Simulation summary

At the PBEsol+DMFT level, Y3Ru2In (space group P4/mmm) (-2% biaxial strain in the (110) plane) shows a Sommerfeld constant of 7.608 mJ/(mol K²).
According to PBEsol+DMFT, Ru<sub>2</sub>Ni<sub>3</sub>Ag<sub>3</sub> (space group Pmm2, No. 25) has a Sommerfeld constant of 82.64 mJ/(mol K²).
At the PBEsol+DMFT level, a slab cut parallel to the (101) plane of Mg<sub>3</sub>RhAg<sub>2</sub> (about 9 Å thick (on the ordered crystal's own axes)) shows a Sommerfeld constant of 5.820 mJ/(mol K²).
At the PBEsol+DMFT level, Heusler NbCo<sub>2</sub>Al (space group Fm-3m, No. 225) shows a Sommerfeld constant of 27.368 mJ/(mol K²).
At the PBEsol+DMFT level, Zr3Ni3Ge2Si (space group P-62m) shows a Sommerfeld constant of 12.339 mJ/(mol K²).
According to PBEsol+DMFT, a (001)-oriented surface of VP<sub>4</sub> (vanadium tetraphosphide) (space group C2/m, No. 12) (4.9 Å film) has a Sommerfeld constant of 9.625 mJ/(mol K²).
At the PBEsol+DMFT level, alpha-molybdenum diboride (MoB2) (-3% biaxial strain in the (11-20) plane) shows a Sommerfeld constant of 3.639 mJ/(mol K²). Experiment gives unstrained MoB2 (phase not stated) a Sommerfeld coefficient of 3.39 mJ/(mol K²).
At the PBEsol+DMFT level, a (100)-oriented RhPt<sub>2</sub>Zn surface (space group I4/mmm, No. 139) (5.8 Å film) shows a Sommerfeld constant of 13.232 mJ/(mol K²).
According to PBEsol+DMFT, Mo (space group Im-3m) has a Sommerfeld constant of 1.532 mJ/(mol K²). Measurements on Mo (Im-3m) find a Sommerfeld coefficient of 1.83 mJ/(mol K²).
At the PBEsol+DMFT level, the (101) surface of Hf3Fe2In (space group P4/mmm) (11.7 Å film) shows a Sommerfeld constant of 18.918 mJ/(mol K²).
At the PBEsol+DMFT level, Ti2AuC (space group R-3m) shows a Sommerfeld constant of 9.568 mJ/(mol K²).
According to PBEsol+DMFT, Ni<sub>2</sub>In<sub>3</sub>Sn (space group Fmm2, No. 42) has a Sommerfeld constant of 7.530 mJ/(mol K²).
At the PBEsol+DMFT level, HfVSe3Te (space group P3m1) shows a Sommerfeld constant of 35.298 mJ/(mol K²).
According to PBEsol+DMFT, RuSi2 (space group P4/mmm) has a Sommerfeld constant of 1.857 mJ/(mol K²).
At the PBEsol+DMFT level, NiBiIn<sub>4</sub> (space group P4/mmm, No. 123) shows a Sommerfeld constant of 6.306 mJ/(mol K²).
According to PBEsol+DMFT, Cu<sub>6</sub>ZnO<sub>8</sub> (space group Fm-3m, No. 225) (-1% uniaxial strain along [111]) has a Sommerfeld constant of 48.80 mJ/(mol K²).
According to PBEsol+DMFT, Co<sub>3</sub>Ni (space group I4/mmm, No. 139) (+2% uniaxial strain along [110]) has a Sommerfeld constant of 84.96 mJ/(mol K²).
According to PBEsol+DMFT, Nb<sub>2</sub>VC<sub>3</sub> (space group P-3m1, No. 164) has a Sommerfeld constant of 7.254 mJ/(mol K²).
At the PBEsol+DMFT level, HfNbCoSi<sub>2</sub> (space group I-4m2, No. 119) shows a Sommerfeld constant of 16.735 mJ/(mol K²).
At the PBEsol+DMFT level, VFe<sub>2</sub>Pt<sub>2</sub> (space group C2/m, No. 12) (+2% uniaxial strain along [010], other dimensions held) shows a Sommerfeld constant of 59.10 mJ/(mol K²).
At the PBEsol+DMFT level, HfMnC (space group P-62m) shows a Sommerfeld constant of 4.989 mJ/(mol K²).
At the PBEsol+DMFT level, a (110)-oriented Ti<sub>2</sub>CoZn surface (space group P4/mmm, No. 123) (6.3 Å film) shows a Sommerfeld constant of 14.788 mJ/(mol K²).
At the PBEsol+DMFT level, CrB<sub>3</sub> (space group R-3m, No. 166) shows a Sommerfeld constant of 0.364 mJ/(mol K²).
At the PBEsol+DMFT level, Cu<sub>3</sub>Ni<sub>3</sub>Sn<sub>2</sub> (space group Pm, No. 6) (-1.2% biaxial strain in the (010) plane) shows a Sommerfeld constant of 10.136 mJ/(mol K²).
At the PBEsol+DMFT level, MoCo5 (space group Cmmm) (+3% biaxial strain in the (100) plane) shows a Sommerfeld constant of 60.90 mJ/(mol K²).
According to PBEsol+DMFT, RhPt2Al4 (space group R-3m) has a Sommerfeld constant of 2.282 mJ/(mol K²).
At the PBEsol+DMFT level, PdAl<sub>2</sub> (space group I4/mmm, No. 139) shows a Sommerfeld constant of 1.473 mJ/(mol K²).
At the PBEsol+DMFT level, Sc<sub>2</sub>NiAs (space group Amm2, No. 38) (-3% biaxial strain in the (001) plane) shows a Sommerfeld constant of 5.480 mJ/(mol K²).
At the PBEsol+DMFT level, HfTiTe<sub>4</sub> (space group I-4m2, No. 119) shows a Sommerfeld constant of 5.418 mJ/(mol K²).
According to PBEsol+DMFT, HfV<sub>3</sub>S<sub>3</sub>Se<sub>5</sub> (space group P3m1, No. 156) has a Sommerfeld constant of 65.82 mJ/(mol K²).
At the PBEsol+DMFT level, Nb<sub>7</sub>S<sub>12</sub> (space group C2/m, No. 12) shows a Sommerfeld constant of 54.89 mJ/(mol K²).
At the PBEsol+DMFT level, MgTi<sub>2</sub>TaO<sub>6</sub> (space group R3, No. 146) (-1.6% biaxial strain in the (0001) plane) shows a Sommerfeld constant of 18.64 mJ/(mol K²).